r2SCAN+U gives CoK<sub>2</sub>O<sub>3</sub> in Cmcm, no. 63 a zz component of the K electric-field-gradient tensor in its principal axis system of -2.12 ×10²¹ V/m², an EFG asymmetry (K) of 0.10, a magnitude of e²qQ/h at the K site of 3.08 MHz, a highest nuclear quadrupole resonance frequency of potassium of 1.55 MHz, a zz component of the Co electric-field-gradient tensor in its principal axis system of 7.16 ×10²¹ V/m² and an EFG asymmetry (Co) of 0.16.
r2SCAN predicts that Rh<sub>5</sub>HfSi in P4/mmm, no. 123 has a ħω_p (intraband, unscreened) of 4.88 eV, a minimum unscreened ħω_p over polarizations of 4.54 eV, a lowest volume plasmon energy E<sub>p</sub> of 22.19 eV, a −ε<sub>1</sub>/ε<sub>2</sub> at 633 nm of 0.10, an opaque-surface solar absorptance α<sub>sol</sub> of 38 % and a VLT (10 nm film) of 24 %.
r2SCAN + spin-orbit coupling predicts that n-type conduction in SnCa<sub>5</sub>Te<sub>6</sub> in C2/m, no. 12 has a Seebeck coefficient S at T = 900 K and doping concentration 1e+18 cm⁻³ of -634 μV/K, a Seebeck coefficient S at T = 900 K and doping concentration 1e+19 cm⁻³ of -436 μV/K, a Seebeck coefficient S at T = 900 K and doping concentration 1e+20 cm⁻³ of -242 μV/K and a Seebeck coefficient S at T = 900 K and doping concentration 1e+21 cm⁻³ of -77 μV/K.
PBEsol predicts that LaNi2GeSb in P4/nmm has a near-Fermi-level density of states (DOS, window half-width ≈ 0.2 eV) of 0.479 states/eV per atom.
r2SCAN gives Hf<sub>27</sub>N<sub>26</sub> in Fm-3m, no. 225 a K<sub>0</sub> of 275 GPa.
r2SCAN predicts that La8RuIr5 in I-4 has a resistivity × MFP, worst axis of 40.9 ×10⁻¹⁶ Ω m².
r2SCAN+rVV10 gives Sr2ZnSb2 in Cmc21 a first-order pressure coefficient of the electronic gap of -42.8 meV/GPa, a computed band gap volume deformation potential of 1.54 eV, a computed change in the smallest direct energy gap per unit volumetric strain of -1.44 eV and an inverse volume compressibility of 36.0 GPa.
r2SCAN+rVV10 with HSE06 band edges predicts that the ThOTe(001)/Ag<sub>2</sub>BaGeS<sub>4</sub>(001) heterojunction has a valence-band edge of ThOTe above that of Ag<sub>2</sub>BaGeS<sub>4</sub> of -0.20 eV and a conduction-band edge of ThOTe above that of Ag<sub>2</sub>BaGeS<sub>4</sub> of -1.28 eV.
r2SCAN+rVV10 predicts that Pu<sub>2</sub>Br<sub>2</sub>Cl<sub>3</sub> in C2/m, no. 12 has a hole effective mass along the b axis of 9.2 m₀, a valence-band hole effective mass at an angle of 9° to the reciprocal axis a* of 30 m₀ and a hole effective mass at 9° from the c axis of 47 m₀.
r2SCAN predicts that Sc<sub>4</sub>AuSe<sub>2</sub>S in P2/m, no. 10 has a minimum scandium–sulfur bond distance d<sub>min</sub> of 2.66 angstrom, a minimum gold–scandium bond distance d<sub>min</sub> of 2.70 angstrom and a minimum scandium–selenium bond distance d<sub>min</sub> of 2.74 angstrom.
r2SCAN predicts that LiPr2OsO6 in P21/c has a B/G ratio of 2.00, a longitudinal acoustic velocity of 5.00 km/s, a shear-wave speed c<sub>s</sub> of 2.74 km/s, a mean sound velocity v<sub>m</sub> of 3.06 km/s, a θ<sub>Debye</sub> of 394 K and a κ<sub>L</sub>,min of 1.1 W m-1 K-1.
r2SCAN shifted to the HSE06 gap gives NbScSr<sub>2</sub>O<sub>6</sub> in C2/m, no. 12 a long-wavelength refractive index of 2.06, an optical permittivity ε<sub>opt</sub> of 4.24, a refractive index n (λ = 589 nm) of 2.11, a long-wavelength Δn of 0.016, a Δn at 589 nm of 0.016 and an Abbe value of 29.
r2SCAN+rVV10 predicts that a hexagonal NbN(10-10)/TaC(100) stack has a work of separation of 1.15 J/m2, a minimum interfacial distance of 2.18 angstrom and a contact potential difference of 1.79 eV.
r2SCAN+rVV10+SOC predicts that W<sub>2</sub>ZrNbC<sub>4</sub> in Imma, no. 74 (ordered, space group Imma, 62% unlike pairs) has a near-Fermi-level density of states (DOS, window half-width ≈ 0.4 eV) of 0.378 states/eV per atom.
r2SCAN predicts that TiCoRuAl in F-43m has a 3d orbital population per Ti atom (occupied states) of 2.8, an occupied Ti 3d band centre relative to the VBM of -2.62 eV, a 3d orbital population per Co atom (occupied states) of 7.9, an occupied Co 3d band centre relative to the VBM of -2.00 eV, a 4d orbital population per Ru atom (occupied states) of 7.5 and an occupied Ru 4d band centre relative to the VBM of -2.86 eV.
r2SCAN predicts that HgTa<sub>3</sub>P<sub>2</sub>S<sub>2</sub> in P-6m2, no. 187 has a crystallographic density D<sub>x</sub> of 9.49 g/cm³, a cohesive energy of 5.58 eV atom⁻¹ and a DOS(E<sub>F</sub>) of 0.284 per eV per atom.
HSE06 + spin-orbit coupling gives Ge/AlAs<sub>1−x</sub>P<sub>x</sub> (x = 0.125), coherently strained to (110)-oriented GaAs a valence-band edge of Ge above that of AlAs<sub>0.875</sub>P<sub>0.125</sub> of 1.310 eV, a computed E<sub>g</sub>(Ge) of 0.711 eV and a computed E<sub>g</sub>(AlAs<sub>0.875</sub>P<sub>0.125</sub>) of 1.987 eV.
r2SCAN+rVV10 gives glassy Si<sub>91</sub>H<sub>9</sub> (at.%, ρ = 2.272 g/cm³) (remark: a learned potential made the glass) a Cahill-Pohl minimum thermal conductivity at room temperature of 1.1 W m-1 K-1, a high-temperature limit of the Cahill-Pohl minimum thermal conductivity of 1.3 W m-1 K-1, a v<sub>L</sub> of 7.63 km/s and a v<sub>T</sub> of 4.43 km/s.
r2SCAN predicts that Pd<sub>3</sub>Li<sub>2</sub>B in P4<sub>3</sub>32, no. 212 has a magnitude of e²qQ/h at the Pd site of 134 MHz, a highest nuclear quadrupole resonance frequency of palladium of 36.7 MHz, a zz component of the B electric-field-gradient tensor in its principal axis system of -0.63 ×10²¹ V/m², an EFG asymmetry (B) of 0.00, a magnitude of e²qQ/h at the B site of 0.616 MHz and a highest nuclear quadrupole resonance frequency of boron of 0.308 MHz.
r2SCAN predicts that Al<sub>3</sub>PdRh<sub>2</sub>Zr<sub>2</sub>Hf in Amm2, no. 38 has a second-order elastic constant C<sub>11</sub> of 176 GPa, a second-order elastic constant C<sub>12</sub> of 143 GPa, a second-order elastic constant C<sub>13</sub> of 142 GPa, a second-order elastic constant C<sub>22</sub> of 235 GPa, a second-order elastic constant C<sub>23</sub> of 103 GPa and a second-order elastic constant C<sub>33</sub> of 235 GPa.
r2SCAN predicts that PrBO<sub>3</sub> (praseodymium borate) in Pnma, no. 62 (remark: 4f levels left out) has a hull distance of 0.0 meV/atom and a crystallographic density D<sub>x</sub> of 5.51 g/cm³.
r2SCAN+rVV10 shifted to the HSE06 gap predicts that Cu2C4N2H3SCl in P-1 has a refractive index at 589 nm in a direction 25° from the a axis of 2.11, a n (λ = 589 nm, E at 26° to b) of 2.54 and a refractive index (589 nm, 26° from c) of 2.89.
r2SCAN+rVV10 gives Hg<sub>3</sub>K<sub>2</sub>Si<sub>2</sub>S<sub>8</sub> in C2, no. 5 a ΔH<sub>f</sub> of -0.80 eV atom⁻¹.
HSE06 gives BaSrNi2O6 in P-6m2 an optical permittivity ε<sub>opt</sub> of 5.27, an index of refraction (n) of 2.30, a birefringence δ of 0.748, a reflectivity below the band gap of 0.155 and an electronic dipole polarizability of 17.7 Å³ per formula unit.
r2SCAN+rVV10 predicts that HfInLiCl<sub>6</sub> in P-31c, no. 163 has a zz component of the Cl electric-field-gradient tensor in its principal axis system of 6.29 ×10²¹ V/m², an EFG asymmetry (Cl) of 0.38, a magnitude of e²qQ/h at the Cl site of 12.4 MHz and a highest nuclear quadrupole resonance frequency of chlorine of 6.36 MHz.
r2SCAN gives rutile hafnium oxide (under biaxial strain of +2% in the (001) plane, other dimensions fixed) a strain energy per atom of 14.09 meV/atom and an average in-plane stress (tensile positive) of 9.051 GPa.
r2SCAN predicts that VTa<sub>9</sub>O<sub>25</sub> in I-4, no. 82 has a minimum vanadium–oxygen bond distance d<sub>min</sub> of 1.71 angstrom and a minimum tantalum–oxygen bond distance d<sub>min</sub> of 1.83 angstrom.
r2SCAN predicts that BaCaMn4P4 in Pm has a magnetic moment per atom of 1.58 Bohr magnetons per atom.
r2SCAN gives GaEr in Cmcm, no. 63 an interband part of Im ε(ω) at a photon energy of 3 eV of 9.6 and an interband part of Im ε(ω) at a photon energy of 5 eV of 11.
HSE06 predicts that NaBTiO4 in I-4 has a computed band gap of 5.96 eV.
r2SCAN+rVV10 shifted to the HSE06 gap predicts that MgHg2Cd2Te5 in I-4m2 has a long-wavelength refractive index of 2.89, an optical permittivity ε<sub>opt</sub> of 8.34, a refractive index n (λ = 589 nm) of 3.13, a long-wavelength Δn of 0.041, a Δn at 589 nm of 0.039 and a direct absorption onset at α = 1 μm⁻¹ of 1.10 eV.
r2SCAN+rVV10 predicts that Ba3N2 in R-3c has a shear modulus μ of 10 GPa and a Young's modulus E of 29 GPa.